DFT results

Q: What does r2SCAN+U give for V2O3F2 (P-1)?
A: The stiffness coefficient c11 is 149 GPa, the stiffness coefficient c12 is 57.4 GPa, the stiffness coefficient c13 is 39.4 GPa, the stiffness coefficient c22 is 168 GPa, the stiffness coefficient c23 is 31.7 GPa and the stiffness coefficient c33 is 245 GPa.

Task: estimate the r2SCAN meta-GGA result for MnNi2PdN (P4/mmm).
Answer: product of resistivity and electron mean free path along the least favourable axis 11.8 ×10⁻¹⁶ Ω m² and transport spin polarisation 6 %

Q: What does r2SCAN+rVV10 give for RbK2LiCl4 (Cmcm)?
A: The E above hull is 25 meV per atom, the cohesive energy Ec is 3.42 eV atom⁻¹ and the mass density is 2.23 g cm⁻³.

Q: What does r2SCAN+rVV10 give for cubic CaF2(111)/trigonal ZrSe2(0001)?
A: The work of separation (WoS) is 0.293 J/m^2, the minimum atom–atom distance between film and substrate is 3.37 Å and the interface dipole potential step ΔV is 0.401 eV.

Task: estimate the HISS result for the (001) surface of LaCoO3 (Pnma) (5.4 Å film) (remark: doubtful: this k-mesh is coarse for a metal).
Answer: surface IP 7.23 eV

Task: estimate the SevenNet-0 (machine-learned potential) result for MnAu3Cu (C2/c) (remark: doubtful: it relaxed to a cell whose proportions differ from the given one's by over 8%).
Answer: cell volume per atom 16.3 Å³ per atom

Task: estimate the HSE06 hybrid DFT result for Mg4Pt2PdIn (R-3m).
Answer: cell volume per atom 16.9 Å³ per atom

Task: estimate the r2SCAN with HSE06 band edges result for interstitial hydrogen in KNb3O8 (potassium triniobate) (Cmcm) (in the growth environment that most promotes this defect) (remark: further charges may be stable).
Answer: E_form at the VBM (q = +1) -2.71 eV and E_form at the VBM (q = -1) 5.82 eV

Task: estimate the r2SCAN with spin–orbit coupling result for Hf2MnCo3 (P63/mmc).
Answer: spin magnetisation 0.69 T

Q: What does r2SCAN meta-GGA give for Tl2NpF6 (Cmcm)?
A: The effective mass of holes in the b direction is 23 m_0, the hole effective mass along the c axis is 23 m_0 and the mh* (∥ a) is 47 m_0.

Task: estimate the r2SCAN+rVV10 result for monoclinic Te2O5(100)/rhombohedral Ba2NF(01-12).
Answer: work of separation (WoS) 1.83 J/m^2 and minimum atom–atom distance between film and substrate 1.37 Å

Q: What does r2SCAN+rVV10 give for La6PtP2Se3 (C2/m)?
A: The net magnetization is 0.04 μB/atom.

Q: What does r2SCAN meta-GGA give for BiAu3O6 (C2/m) (at a temperature of 300 K)?
A: The median free path of the heat carriers is 15 nm, the κ-weighted median phonon speed is 2.2 km s⁻¹ and the median phonon lifetime (heat-carrying modes) is 6.7 ps.

Q: What does r2SCAN+U shifted to the HSE06 gap give for Na2V3F8 (C2/m)?
A: The n(0) is 1.47, the high-frequency dielectric constant is 2.15, the 589 nm refractive index is 1.48, the birefringence in the long-wavelength limit is 0.035, the birefringence Δn at 589 nm is 0.039 and the V-number is 59.

Q: What does r2SCAN with HSE06 band edges give for interstitial hydrogen in Ge2SiO6 (C2/c) (in the growth environment that most promotes this defect)?
A: The E_form at the VBM (q = +1) is -2.29 eV, the E_form at the VBM (q = 0) is 2.39 eV and the E_form at the VBM (q = -1) is 6.53 eV.

Q: What does r2SCAN meta-GGA give for SrGa2S4 (Fddd) (at 300 K)?
A: The cubic force at classical thermal amplitudes (% of harmonic) is 17, the 100 × τ_4ph⁻¹/τ_total⁻¹ for heat-carrying modes is 5 and the off-diagonal contribution to lattice thermal conductivity in percent is 12.

Task: estimate the r2SCAN meta-GGA result for La2Pd3PtIn2 (P3m1).
Answer: intensity reflection coefficient at 450 nm 40 %, intensity reflection coefficient at 550 nm 34 %, intensity reflection coefficient at 633 nm 54 % and intensity reflection coefficient at 650 nm 57 %

Q: What does r2SCAN+rVV10 give for CaIn2Cl6 (C2/c)?
A: The first-neighbor distance r(In–Cl) is 2.44 Å and the first-neighbor distance r(Ca–Cl) is 2.72 Å.

Task: estimate the r2SCAN meta-GGA result for HfZrCTe (R3m).
Answer: average Hf Bader charge 1.78 e, average Zr Bader charge 1.57 e, average C Bader charge -2.23 e and average Te Bader charge -1.12 e

Q: What does r2SCAN meta-GGA give for Ti4SnC2Te (P-6m2)?
A: The partial DOS of Ti 3d states at EF per eV and Ti atom is 0.77, the partial DOS of Sn 5s states at EF per eV and Sn atom is 0.040, the partial DOS of Sn 5p states at EF per eV and Sn atom is 0.28, the partial DOS of C 2p states at EF per eV and C atom is 0.051, the partial DOS of Te 5s states at EF per eV and Te atom is 0.016 and the partial DOS of Te 5p states at EF per eV and Te atom is 0.089.

Task: estimate the r2SCAN+rVV10 result for C22H18CuN2O18Yb2 (P-1).
Answer: effective valence band density of states (300 K) 4.7e+20 cm^-3, valence-band separation Ev1 − Ev2 within the VBM spin channel 0.62 eV and absolute energy difference between the majority- and minority-spin VBMs 0.34 eV

Task: estimate the PET-MAD-S 1.6 (machine-learned potential) result for Li2MgZrSeS3 (Pm).
Answer: E_f -1.67 eV atom⁻¹

Q: What does r2SCAN meta-GGA give for the (001) LaAg(SeO4)2 surface (P-1) (outermost layer O, subsurface O and O)?
A: The energy of occupied surface states above the valence band maximum is 0.16 eV and the isotropic surface stress f (tensile positive) is 0.8 N/m.

Q: What does the study of doping limits (r2SCAN, against HSE06's band edges) give for CaMg7Si8As16 (P1)?
A: The p-type pinning energy relative to the VBM is 0.89 eV, the CBM energy minus n-type Fermi-level pinning energy is 0.85 eV and the lower of the n-type and p-type doping limits is 0.85 eV.